At the r²SCAN+rVV10 level, Cs<sub>6</sub>CaS<sub>4</sub> (cesium calcium sulfide) (No. 186) shows a root-mean-square displacement of Cs along one axis at 0 K of 0.052 Å, a root-mean-square displacement of Ca along one axis at 0 K of 0.054 Å and a root-mean-square displacement of S along one axis at 0 K of 0.065 Å.
According to r²SCAN+rVV10, In<sub>3</sub>AlAs<sub>4</sub> (indium aluminum arsenide) (No. 215) has a root-mean-square displacement of In along one axis at 0 K of 0.041 Å, a root-mean-square displacement of Al along one axis at 0 K of 0.053 Å and a root-mean-square displacement of As along one axis at 0 K of 0.042 Å.
At the r²SCAN+rVV10 level, CuVO(SeO3)2 (P21/c) shows a root-mean-square displacement of Cu along one axis at 0 K of 0.045 Å, a root-mean-square displacement of V along one axis at 0 K of 0.040 Å, a root-mean-square displacement of Se along one axis at 0 K of 0.038 Å and a root-mean-square displacement of O along one axis at 0 K of 0.060 Å.
According to r²SCAN+U, columbite MnNb<sub>2</sub>O<sub>6</sub> has a root-mean-square displacement of Mn along one axis at 0 K of 0.044 Å, a root-mean-square displacement of Nb along one axis at 0 K of 0.033 Å and a root-mean-square displacement of O along one axis at 0 K of 0.056 Å.
At the r²SCAN+U level, Co<sub>2</sub>GeO<sub>3</sub> (No. 2) shows a root-mean-square displacement of Co along one axis at 0 K of 0.044 Å, a root-mean-square displacement of Ge along one axis at 0 K of 0.040 Å and a root-mean-square displacement of O along one axis at 0 K of 0.057 Å.
According to r²SCAN+U, perovskite CaMoO<sub>3</sub> has a root-mean-square displacement of Ca along one axis at 0 K of 0.049 Å, a root-mean-square displacement of Mo along one axis at 0 K of 0.030 Å and a root-mean-square displacement of O along one axis at 0 K of 0.057 Å.
At the r²SCAN+rVV10 level, Cu<sub>2</sub>MnSnTe<sub>4</sub> (copper manganese tin telluride) (No. 121) shows a root-mean-square displacement of Cu along one axis at 0 K of 0.053 Å, a root-mean-square displacement of Mn along one axis at 0 K of 0.052 Å, a root-mean-square displacement of Sn along one axis at 0 K of 0.041 Å and a root-mean-square displacement of Te along one axis at 0 K of 0.041 Å.
At the r²SCAN+U level, SnVO<sub>2</sub> (tin vanadium oxide) (No. 12) shows a root-mean-square displacement of Sn along one axis at 0 K of 0.040 Å, a root-mean-square displacement of V along one axis at 0 K of 0.039 Å and a root-mean-square displacement of O along one axis at 0 K of 0.055 Å.
According to r²SCAN, Na<sub>3</sub>VO<sub>3</sub>S (No. 161) has a root-mean-square displacement of Na along one axis at 0 K of 0.070 Å, a root-mean-square displacement of V along one axis at 0 K of 0.044 Å, a root-mean-square displacement of O along one axis at 0 K of 0.067 Å and a root-mean-square displacement of S along one axis at 0 K of 0.059 Å.
According to r²SCAN, NbSb3O8 (Pc) has a root-mean-square displacement of Nb along one axis at 0 K of 0.032 Å, a root-mean-square displacement of Sb along one axis at 0 K of 0.034 Å and a root-mean-square displacement of O along one axis at 0 K of 0.057 Å.
At the r²SCAN+U level, VWO<sub>4</sub> (vanadium tungsten oxide) (No. 2) shows a root-mean-square displacement of V along one axis at 0 K of 0.037 Å, a root-mean-square displacement of W along one axis at 0 K of 0.026 Å and a root-mean-square displacement of O along one axis at 0 K of 0.053 Å.
At the r²SCAN level, BaH4Pt (Immm) shows a root-mean-square displacement of Ba along one axis at 0 K of 0.042 Å, a root-mean-square displacement of Pt along one axis at 0 K of 0.037 Å and a root-mean-square displacement of H along one axis at 0 K of 0.146 Å.